crystal & space group & functional & remark & magnetic moment [μB per formula unit] \\
\hline
orthorhombic titanium ruthenium niobium oxide TiRu$_2$NbO$_8$ & Cmmm & GGA-PBEsol & another spin order may be lower & 1.75 \\
orthorhombic rubidium gold selenide RbAuSe & Cmcm & HSE & - & 0.00 \\
tetragonal hafnium zirconium molybdenum oxide HfZr$_2$MoO$_8$ & P-4m2 & GGA-PBE & another spin order may be lower & 2.00 \\
AlGdO$_3$ perovskite & - & r²SCAN & - & 0.00 \\
U2OsC2 & I4/mmm & GGA-PBEsol & - & 0.09 \\
rhombohedral Pb$_3$As$_2$O$_8$ & R-3m & r2SCAN+rVV10 & - & 0.00 \\
rhombohedral scandium hafnium niobium carbide Sc$_2$Hf$_5$Nb$_3$C$_{10}$ & R-3m & r²SCAN & - & 0.00 \\
cubic intermetallic TbMn$_4$Au & F-43m & GGA-PBEsol & not the ground state & 12.91 \\